DFT results

With DFT (PBE), we obtain for rhombohedral TiVCN (space group R3m) a unit cell volume (hexagonal axes) of 112.7 Å³ and a number of formula units Z of 3.
With PET-OMat-S (machine-learned potential), we obtain for Hf2RuPdBi2 (space group I-42d) a unit cell volume (Z = 4) of 537.8 Å³.
Calculations on beta-tin (space group I4_1/amd) with DFT (PBEsol) yield a unit cell volume of 107.4 Å³ and a number of atoms in the cell of 4.
With DFT-LDA, we obtain for tetragonal Ru5Au (space group P4/mmm) a unit cell volume (6 atoms) of 82.57 Å³.
Calculations on monoclinic Ga7AlN8 (space group Cm) with MACE-MPA-0+D3(BJ) (machine-learned potential) yield a unit cell volume of 361.6 Å³ and a number of formula units Z of 2.
With r2SCAN meta-GGA, we obtain for rhombohedral NaSr3TaO6 (space group R-3c) a unit cell volume (hexagonal axes, Z = 6) of 961.0 Å³ and a volume per atom of 14.56 Å³.
With DFT (PBEsol), we obtain for monoclinic ordered In0.2Ga0.8Sb (space group Cm) a unit cell volume of 594.5 Å³, a number of atoms in the cell of 20 and a volume per atom of 29.72 Å³.
With r2SCAN+rVV10, we obtain for monoclinic TlBa22BiTh8S56 (space group Cm) a unit cell volume (Z = 2) of 4953 Å³.
Calculations on Cd2SnS4 (space group I-42m) with HSE06+D3 yield a unit cell volume of 353.5 Å³, a number of atoms in the cell of 14 and a volume per atom of 25.25 Å³.
Calculations on GdCuZn (space group Imm2) with PET-OMat-S (machine-learned potential) yield a unit cell volume (12 atoms) of 232.9 Å³ and a volume per atom of 19.41 Å³.
Calculations on trigonal calcium perrhenate (space group P-3m1) with r2SCAN meta-GGA yield a unit cell volume (Z = 1) of 205.3 Å³.
With r2SCAN meta-GGA, we obtain for monoclinic Sc3Zn4Al2 (space group C2/m) a unit cell volume (Z = 2) of 315.9 Å³.
Calculations on orthorhombic Ca4ZnTe4S (space group Immm) with PET-MAD-S 1.6 (machine-learned potential) yield a unit cell volume of 583.1 Å³ and a number of formula units Z of 2.
Calculations on cubic Ac4Sb3 (space group I-43d) with r2SCAN meta-GGA yield a unit cell volume (28 atoms) of 1026 Å³ and a volume per atom of 36.65 Å³.
With rev-vdW-DF2, we obtain for rhombohedral Pb6SiC3 (space group R3m) a unit cell volume (hexagonal axes, 30 atoms) of 675.6 Å³.
With r2SCAN meta-GGA, we obtain for trigonal MgBe2(PO4)2 (space group P-3c1) a unit cell volume of 262.9 Å³ and a number of formula units Z of 2.
With PBEsol+D3, we obtain for tetragonal Zn3SSe2 (space group I-4m2) a unit cell volume of 247.5 Å³, a number of formula units Z of 2 and a volume per atom of 20.63 Å³.
Calculations on Cs2TlSbCl6 (space group Fm-3m) with r2SCAN+rVV10 yield a unit cell volume of 1402 Å³ and a number of formula units Z of 4.
Calculations on orthorhombic KSr(BH4)3 (space group Pna2_1) with r2SCAN meta-GGA yield a unit cell volume (68 atoms) of 737.1 Å³ and a volume per atom of 10.84 Å³.
Calculations on trigonal ordered Mg0.125Cd0.25Zn0.625S (space group P3m1) with r2SCAN meta-GGA yield a unit cell volume of 341.4 Å³ and a number of atoms in the cell of 16.
Calculations on monoclinic Sr3Ga2As4 (space group C2/c) with PET-OMAD-S+D3(BJ) (machine-learned potential) yield a unit cell volume of 906.4 Å³, a number of atoms in the cell of 36 and a volume per atom of 25.18 Å³.
With r2SCAN meta-GGA, we obtain for tetragonal ZrAg2 (space group I4/mmm) a unit cell volume of 113.1 Å³, a number of formula units Z of 2 and a volume per atom of 18.84 Å³.
Calculations on orthorhombic CuPdO2 (space group Pmna) with r2SCAN meta-GGA yield a unit cell volume (Z = 2) of 92.48 Å³ and a volume per atom of 11.56 Å³.
Calculations on monoclinic Ti2WO7 (space group P2_1/m) with r2SCAN+rVV10 yield a unit cell volume of 233.4 Å³ and a number of formula units Z of 2.